When tetragonal Fr2YbCl4 [I4/mmm, #139] is calculated with r2SCAN+rVV10, the mean atoms-in-molecules (AIM) basin volume for Fr is 43.7 Å3, the mean atoms-in-molecules (AIM) basin volume for Yb is 15.6 Å3 and the mean atoms-in-molecules (AIM) basin volume for Cl is 34.3 Å3.

When trigonal Sr3TeSe2 [P-3m1, #164] is calculated with r2SCAN+rVV10, the average phonon frequency of the Sr atoms is 114 1/cm, the average phonon frequency of the Te atoms is 96 1/cm and the average phonon frequency of the Se atoms is 118 1/cm.